Formula, Space group, Functional, Remark, Result
orthorhombic Mg2Cd2SSeTe2, Pmm2, DFT (PBEsol), -, unit-cell volume 234.3 Å³; number of atoms in the cell 8
Nb2MoAl, Ama2, PET-MAD-S 1.6 (machine-learned potential), -, unit-cell volume 266.4 Å³; number of atoms in the cell 16
triclinic CON2S2, P-1, r2SCAN+D4, -, unit-cell volume 200.2 Å³; number of atoms in the cell 12; volume per atom 16.68 Å³
orthorhombic InH3, Immm, optB88-vdW, -, unit-cell volume 97.95 Å³; number of formula units Z 2
tetragonal TiCrFe2Ir2Al2, P-4m2, DFT (PBEsol), not the ground state, unit-cell volume (Z = 1) 101.5 Å³
CaRhSiN, P4/nmm, HSE06 hybrid DFT, -, unit-cell volume 124.7 Å³; number of atoms in the cell 8
triclinic Rb10MnGa3Al6O20(OH)4, P1, r2SCAN+rVV10, -, unit-cell volume 712.8 Å³; number of formula units Z 1
Be3ZnSe4, P-43m, DFT (PBEsol), -, unit-cell volume 145.9 Å³; number of formula units Z 1; volume per atom 18.24 Å³
T′-La2CuO4, I4/mmm, PET-OMAD-S (machine-learned potential), -, unit-cell volume 198.8 Å³; number of formula units Z 2
tetragonal La2Rh4FeSb3, P-4m2, PET-OMat-S (machine-learned potential), -, unit-cell volume 209.9 Å³; number of formula units Z 1
monoclinic SrCaRuCuZn6, Cm, DFT (PBEsol), -, unit-cell volume 393.5 Å³; number of formula units Z 2; volume per atom 19.68 Å³
orthorhombic Sb2Te5, Fdd2, PET-OMat-S (machine-learned potential), doubtful: it relaxed to a cell whose proportions differ from the given one's by over 8%, unit-cell volume (56 atoms) 2655 Å³
tetragonal CrBO4, I-4, r2SCAN+rVV10, -, unit-cell volume 142.4 Å³; number of formula units Z 2
orthorhombic Y2VMoO7, Imma, r2SCAN+U, -, unit-cell volume (44 atoms) 523.6 Å³
orthorhombic AuCa, Cmcm, PET-MAD-S 1.6 (machine-learned potential), -, unit-cell volume (8 atoms) 224.5 Å³
Mg3STe2, P-3m1, r2SCAN meta-GGA, -, unit-cell volume (6 atoms) 139.8 Å³